Simulation summary

When Fe₂Rh₄Ir₃ in C2/m is calculated with r²SCAN, the elastic constant C46 is 2.2 GPa.
We ran r²SCAN on Sc₅HfAs₆ in C2/m and found that its elastic constant C44 is 80.8 GPa, its elastic constant C55 is 80.2 GPa, its elastic constant C66 is 66.9 GPa, its elastic constant C15 is -18.9 GPa, its elastic constant C25 is 19.4 GPa and its elastic constant C35 is 0.1 GPa.
When C₁₇H₂₁N in P1̄ is calculated with r2SCAN+rVV10, the elastic constant C45 is -1.8 GPa, the elastic constant C46 is -0.2 GPa and the elastic constant C56 is 0.9 GPa.
When PrP₂ in P2₁/c is calculated with r²SCAN, the elastic constant C11 is 135 GPa, the elastic constant C12 is 44.6 GPa, the elastic constant C13 is 51.7 GPa, the elastic constant C22 is 136 GPa, the elastic constant C23 is 49.8 GPa and the elastic constant C33 is 153 GPa.